Simulation summary

Task: estimate the r2SCAN+rVV10 result for orthorhombic Rb5H4Cl in Immm, orthorhombic.
Answer: b-axis electron effective mass 0.61 m0, electron effective mass m_e* along the a direction 0.65 m0 and m_e* along c 0.70 m0

Q: What does HSE06 give for tetragonal YRh2Sn in I4/mmm, tetragonal ([110], [001] shear strain component = +1.5%)?
A: The average DOS within approximately ±0.2 eV of the Fermi level is 0.259 states/eV per atom, the average v_F is 7.681 10⁵ m/s, the strain energy E_s is 0.862 meV/atom and the shear component of the stress tensor is 1.052 GPa.

Q: What does r²SCAN give for hexagonal LaRh6GeSb3 in P-6m2, hexagonal?
A: The main component V_zz of the EFG tensor at La is -4.66 ×10²¹ V/m², the asymmetry parameter of the electric field gradient at La is 0.00, the La quadrupolar coupling constant C_Q (absolute value) is 23.2 MHz, the max. NQR freq. (La) is 4.97 MHz, the main component V_zz of the EFG tensor at Ge is -0.97 ×10²¹ V/m² and the asymmetry parameter of the electric field gradient at Ge is 0.00.

Task: estimate the TASK result for rhombohedral ZnSiN2 in R-3m, rhombohedral (uniaxial strain ε = +0.5% along [0001]).
Answer: calculated band gap E_g 3.7 eV

Q: What does r²SCAN give for orthorhombic IrGaS in Pmn2_1, orthorhombic?
A: The lowest Γ-point phonon frequency excluding acoustic modes (imaginary reported as negative) is 96.57 cm⁻¹, the Tr(κ_L)/3 at room temperature is 17.55 W/m·K and the directionally averaged lattice thermal conductivity at room temperature without isotope scattering is 18.32 W/m·K.

Task: estimate the r²SCAN result for ScPd8 in I4/mmm.
Answer: ε″ (interband, 0.5 eV) 61, ε″ (interband, 0.75 eV) 49, ε″ (interband, 1 eV) 43, ε″ (interband, 1.25 eV) 34, ε″ (interband, 1.5 eV) 26 and ε″ (interband, 2 eV) 17

Task: estimate the r2SCAN+rVV10 result for the (101) surface of Sr2Sb in I4/mmm.
Answer: γ_surf 0.6 J/m²

Q: What does r2SCAN+U give for CaYMn2O6 in Pmn21 (remark: metallic, and in good metals electrons carry most of the heat)?
A: The K/G is 2.39, the longitudinal speed of sound is 7.52 km s⁻¹, the shear wave velocity is 3.90 km s⁻¹, the average elastic wave velocity v_m is 4.36 km s⁻¹, the Debye temp. is 588 K and the minimum lattice contribution to the thermal conductivity is 1.7 W/m·K.

Task: estimate the PBEsol result for tetragonal W2IrNi in P4/mmm, tetragonal.
Answer: lowest Γ-point phonon frequency excluding acoustic modes (imaginary reported as negative) 121.9 cm⁻¹, basal-plane ρ_e-ph at room temperature 10.06 micro-ohm cm, phonon resistivity ρ_ph parallel to c at room temperature 18.86 micro-ohm cm, electron-phonon coupling strength λ 0.328 and electron mean free path at room temperature 10.01 nm

Task: estimate the HSE06 + SOC result for n-type carriers in orthorhombic LaO(NO3) in Pcca, orthorhombic (remark: The electrons are so heavy that they may hop rather than move in bands, which the calculation assumes).
Answer: maximum PF/τ at room temperature 8.4 ×10¹⁰ W/(m K² s), maximum PF/τ at 600 K 11 ×10¹⁰ W/(m K² s) and maximum PF/τ at 900 K 12 ×10¹⁰ W/(m K² s)

Q: What does r²SCAN give for triclinic ErWO4Br in P-1, triclinic (remark: 4f levels left out)?
A: The calculated min. direct gap is 3.18 eV, the calculated band gap in the presence of spin-orbit coupling is 2.87 eV and the calculated direct gap E_g,dir with spin-orbit coupling included is 3.10 eV.

Q: What does r²SCAN give for the (100) surface of La3Al5O12 in Ia-3d?
A: The γ_surf is 1.4 J/m².

Task: estimate the r²SCAN result for tetragonal Rh4AuIn5 in P4/mmm, tetragonal.
Answer: Re(ε) at 633 nm -2.8 and dielectric loss factor ε″ at 633 nm wavelength 15

Q: What does PBEsol give for BaFeRhP2 in I-4m2 (+1% uniaxial strain along [001])?
A: The lowest Γ-point phonon frequency excluding acoustic modes (imaginary reported as negative) is 87.53 cm⁻¹.

Task: estimate the r2SCAN shifted to the HSE06 gap result for trigonal Gd6ZnSi2S14 in P3, trigonal.
Answer: direct-transition absorption onset at α = 1 × 10⁴ cm⁻¹ 3.19 eV, calculated absorption edge offset above E_g 0.24 eV, direct-transition absorption onset at α = 10 × 10⁴ cm⁻¹ 3.42 eV, 589 nm absorption coefficient due to k-conserving transitions 0.00 per μm and maximum theoretical PV efficiency for a 0.5-micrometer-thick absorber (direct absorption only) 3.0 %

Task: estimate the HISS result for orthorhombic Sr2Mg3O5 in Immm, orthorhombic.
Answer: calculated min. direct gap 4.229 eV